1. Ni2FeGa in Fm-3m: r2SCAN mean atomic volume 11.6 Å^3/atom
2. monoclinic KAgInF6 in C2, no. 5: r2SCAN mean atomic volume 17.7 Å^3/atom
3. cubic MoCr in Fd-3m, no. 227: r2SCAN mean atomic volume 13.6 Å^3/atom
4. Ti4Ta7Mn in P4/mmm: r2SCAN mean atomic volume 17.4 Å^3/atom
5. W3Ta in Pm-3n: LDA mean atomic volume 16.1 Å^3/atom
6. ScGa2AlN4 in Amm2, -0.75% uniaxial strain along [100]: mBEEF mean atomic volume 11.9 Å^3/atom
7. trigonal Ga2SbAs3 in P3_1, no. 144: r2SCAN+rVV10 mean atomic volume 25.0 Å^3/atom
8. Pb3Mn3(TeO6)(PO4)2 in P321: r2SCAN mean atomic volume 14.6 Å^3/atom
9. Mg36Ir17Au in P4/mmm: r2SCAN mean atomic volume 16.7 Å^3/atom
10. tetragonal WTeO6 in P4/mmm, no. 123: PET-OMAD-S (machine-learned potential) mean atomic volume 14.3 Å^3/atom
11. Ca2SnBi6 in C2/m: r2SCAN+rVV10 mean atomic volume 30.9 Å^3/atom
12. trigonal Hf3Ti3C4Bi2 in P3m1, no. 156: r2SCAN mean atomic volume 15.1 Å^3/atom